Computed values

C40H24S2 (P-1) was studied in r²SCAN+rVV10, where its E_hull equals 191 meV atom⁻¹, its cohesive energy equals 5.54 eV atom⁻¹ and its mass per unit volume equals 1.43 g/cm3.
Within r2SCAN, PtGa8O8 (Fm-3m) is found to have an E_hull of 1 meV atom⁻¹, a cohesive energy of 4.76 eV atom⁻¹, a mass per unit volume of 7.03 g/cm3 and a formation energy with SOC of -1.753 eV atom⁻¹.
Within r2SCAN, LiPu2S3 (Immm) is found to have an E_hull of 34 meV atom⁻¹, a cohesive energy of 4.82 eV atom⁻¹ and a mass per unit volume of 7.29 g/cm3.
Na2Y2UTe6 (C2/m) was studied in r²SCAN+rVV10, where its E_hull equals 45 meV atom⁻¹, its cohesive energy equals 4.29 eV atom⁻¹, its mass per unit volume equals 5.51 g/cm3 and its formation energy with SOC equals -1.382 eV atom⁻¹.
RbAcCuO3 (C2/m) was studied in r²SCAN+U, where its E_hull equals 10 meV atom⁻¹, its mass per unit volume equals 6.80 g/cm3 and its formation energy with SOC equals -2.193 eV atom⁻¹.
Within r²SCAN+rVV10, C10H18O6 (P21/c) is found to have an E_hull of 147 meV atom⁻¹, a cohesive energy of 4.48 eV atom⁻¹ and a mass per unit volume of 1.62 g/cm3.
Within r²SCAN+rVV10, CsAg2Sc3Te6 (C2/m) is found to have an E_hull of 6 meV atom⁻¹, a cohesive energy of 4.04 eV atom⁻¹, a mass per unit volume of 5.57 g/cm3 and a formation energy with SOC of -1.134 eV atom⁻¹.
BaIr4In2Ge4 (I-42m) was studied in r2SCAN, where its E_hull equals 0.0 meV atom⁻¹, its cohesive energy equals 5.15 eV atom⁻¹, its mass per unit volume equals 10.98 g/cm3 and its formation energy with SOC equals -0.507 eV atom⁻¹.